Simulation summary

Task: estimate the r²SCAN with HSE06 band edges result for F on O's site in K3MnCrO8 [R3m] (site 3a at 0 0 0.87, in equilibrium with the phases into which the crystal would decompose) (remark: further charges may be stable).
Answer: formation energy with Fermi level at valence band top (charge +1) -0.90 eV and formation energy with Fermi level at valence band top (charge 0) 0.10 eV